First-principles data

CuZnPtO4 (Imma) by r2SCAN meta-GGA => largest phonon frequency in the Brillouin zone 666 cm⁻¹, maximum longitudinal phonon frequency at the Gamma point 646 cm⁻¹, mean phonon frequency 361 cm⁻¹, T$_{D}$ derived from the average phonon frequency 693 K, largest frequency gap in the phonon band structure 0 cm⁻¹, E$_{ZPE}$ 67.2 meV per atom
ordered Hf$_{0.5}$Zr$_{0.5}$O$_{2}$ (Pc, #7), pair made of a substitutional La impurity at the Zr site and a substitutional Ta impurity at the Hf site, ordered alloy phase by HSE06 hybrid DFT => (+1/0) donor level above the valence band 0.57 eV, (+1/0) donor level below the conduction band 5.02 eV, (0/-1) acceptor level above the valence band 4.78 eV, (0/-1) acceptor level below the conduction band 0.80 eV
trigonal La$_{6}$Al$_{2}$GeS$_{14}$ (P3, #143) by r2SCAN meta-GGA => Ge 4p PDOS per atom integrated over occupied states 2.2, S 3p PDOS per atom integrated over occupied states 4.7, S 3p-band center vs. VBM (occupied states) -2.00 eV
C15 Laves phase CeMg$_{2}$ by r2SCAN meta-GGA => σ$_{abs}$/V for a small spherical nanoparticle in water at λ = 400–700 nm 24 μm²/μm³, σ$_{abs}$/V for a small spherical nanoparticle in water at λ = 700–1350 nm 4.6 μm²/μm³